First-principles data

Ba8Ni3Si43 in No. 155 / r2SCAN / unit cell volume (hexagonal axes): 3290 Å³ / number of atoms in the cell: 162